At the HSE06 + SOC level, CdSnSbP (I2_12_12_1) shows a minimum electron effective mass m*e,min over all directions of 0.042 m_0, a maximum electron effective mass m*e,max over all directions of 0.051 m_0, an electron density-of-states effective mass of 0.039 m_0, an effective conduction band density of states (300 K) of 1.9e+17 per cm³, a mh* of 0.27 m_0 and a hole effective mass along the lightest direction of 0.20 m_0.
At the HSE06+D3(BJ) level, HfTi2S6 (C2/m) shows a median energy of optical excitations of 3.713 eV.
At the r2SCAN level, the (100) surface of Sc2Fe2RuAl (Cmcm) shows a work function Φ of 3.94 eV.
At the r2SCAN level, CrCoP (Pnma) shows a Young's modulus of 281 GPa.
According to r2SCAN, NbMoCo6 (Pmm2) has a NN Co–Co separation of 2.38 Å, a shortest Mo–Co distance of 2.52 Å and a shortest Nb–Co distance of 2.54 Å.
At the MS-PBEl level, Ru3As2 (P-3m1) (remark: doubtful: it includes the strain energy of another functional's geometry) shows a formation energy of -0.12 eV atom⁻¹.
According to r2SCAN, hexagonal FeGe has a NN Fe–Fe separation of 2.49 Å and a shortest Fe–Ge distance of 2.49 Å.
At the r2SCAN level, HfZr2N4 (Cmcm) shows an average QTAIM charge of Hf of 2.41 e, an average QTAIM charge of Zr of 2.35 e and an average QTAIM charge of N of -1.78 e.
According to HSE06, C4H12F10N2Th2 (P2_1/c) has a calculated bandgap energy of 9.06 eV.
According to r2SCAN, the TaCo3–6H-SiC(0001) interface has a specific interfacial energy of 1.22 J m⁻².
According to r2SCAN, YSc2MgGa4 (R-3m) has a bare plasma frequency ωpl of 4.30 eV, a Fermi velocity vF (rms) of 5.31 ×10⁵ m/s, an electrical resistivity times electron MFP of 14.9 ×10⁻¹⁶ Ω m², an ωp,min of 4.13 eV, a maximum Drude plasma frequency of 4.63 eV and a best-axis ρλ of 12.8 ×10⁻¹⁶ Ω m².
According to r2SCAN+rVV10, Mn2Zr3Se8 (C2/m) has a calculated bandgap energy of 0.60 eV.
At the HSE06 level, La2BeGa2O7 (P-421m) shows a calculated minimum direct band gap of 5.50 eV and a bandgap calculated with spin–orbit coupling (SOC) of 5.48 eV.
At the r2SCAN+rVV10 level, C12H8F6O3 (P-1) shows an electron density-of-states effective mass of 7.5 m_0, an effective conduction band density of states (300 K) of 5.1e+20 per cm³, an energy separation to the next conduction band of 0.00 eV, a mh* of 10 m_0, a mh* (DOS) of 11 m_0 and a VB effective density of states at room temperature of 9.4e+20 per cm³.
According to HSE06, the (1 0 -2) surface of C10H14N2O8P2Zn2 (P2_1/c) (H termination above O, PO (out of CPO), Zn (out of ZnH) and 2 O, from the bulk band edges) has a VBM depth below vacuum of 8.36 eV.
At the r2SCAN level, Ag6ZnGa5 (C2/m) shows an electronic DOS at the Fermi energy of 0.31 per eV per atom.